DFT results

InSnCu$_{2}$ [P$\bar{6}$m2, hexagonal] | HSE (remark: doubtful: it includes the strain energy of another functional's geometry) | relative energy taking the P$\bar{3}$m1 atomic ordering with 50% unlike-species pairs as zero -5.794 meV per atom